Formula; Symmetry; Functional; Result
C7H7ClN2; Cc; r2SCAN+rVV10; "closest H–N contact distance 1.04 Å; closest C–H contact distance 1.08 Å; closest C–N contact distance 1.16 Å; C–C nearest-neighbor distance 1.38 Å; closest H–Cl contact distance 2.01 Å"
BaCo2Sn2O7; C2/m; r2SCAN+U; "closest Sn–O contact distance 2.02 Å; closest Co–O contact distance 2.09 Å; closest Ba–O contact distance 2.94 Å"
NbPdAl; Cmcm; r2SCAN; "closest Pd–Al contact distance 2.67 Å; Nb–Nb nearest-neighbor distance 2.68 Å"
RbCeTa2O7; P4/mmm; r2SCAN+U; "closest Ta–O contact distance 1.78 Å; closest Ce–O contact distance 2.67 Å; closest Rb–O contact distance 3.15 Å"
ordered PdIn0.5Ga0.5; P6_3/mmc; r2SCAN; "closest Pd–Ga contact distance 2.55 Å; closest Pd–In contact distance 2.81 Å"
Ir4InB4; P4_2/n; r2SCAN; "B–B nearest-neighbor distance 1.82 Å; closest Ir–B contact distance 2.11 Å; closest In–B contact distance 2.62 Å"
Cu3Zn2; R-3m; r2SCAN; "Cu–Cu nearest-neighbor distance 2.52 Å; closest Cu–Zn contact distance 2.58 Å"
LuAg2; I4/mmm; r2SCAN; "Ag–Ag nearest-neighbor distance 2.96 Å; closest Lu–Ag contact distance 3.00 Å"
Y4NiBi; P2_1/m; r2SCAN; "closest Y–Ni contact distance 2.60 Å; closest Y–Bi contact distance 3.17 Å"
CsRb2CeCl6; P2_1/c; r2SCAN+U; "closest Ce–Cl contact distance 2.76 Å; closest Rb–Cl contact distance 3.28 Å; closest Cs–Cl contact distance 3.34 Å"
C9H18F3O3STe2; P-1; r2SCAN+rVV10; "closest C–H contact distance 1.09 Å; closest C–F contact distance 1.34 Å; closest O–S contact distance 1.45 Å; closest C–Te contact distance 2.17 Å"
ScMg; Pmmn; r2SCAN; "Mg–Mg nearest-neighbor distance 3.08 Å; closest Sc–Mg contact distance 3.15 Å"
Ba2Rh3Bi5; Ibam; r2SCAN+rVV10; "closest Rh–Bi contact distance 2.69 Å; closest Ba–Bi contact distance 3.36 Å"
RbCuTiS3; P2_1/m; r2SCAN; "closest Cu–S contact distance 2.25 Å; closest Ti–S contact distance 2.38 Å; closest Rb–S contact distance 3.29 Å"
Nb9Te2S3; P2_1/m; r2SCAN; "closest Nb–S contact distance 2.47 Å; Nb–Nb nearest-neighbor distance 2.84 Å; closest Nb–Te contact distance 2.86 Å"
Rh3GeBi2; Cmc2_1; r2SCAN; "closest Rh–Ge contact distance 2.45 Å; closest Rh–Bi contact distance 2.73 Å"